Compound & Space group & Theory & Maximum ρλ over the transport axes [×10⁻¹⁶ Ω m²] \\
\hline
tetragonal BaRhB & P4/nmm & r2SCAN+rVV10 & 127 \\